Simulation summary

When IrLiCl6 in C2 is calculated with r²SCAN+rVV10, the cohesion energy calculated with SO coupling is 3.00 eV atom⁻¹.

We ran r²SCAN+rVV10 on InAgBaP2 in C2/m and found that its me*[010] is 0.12 mₑ, its electron m* at 2° relative to the a axis is 0.22 mₑ and its me* at 2° from the ab-plane normal is 0.33 mₑ.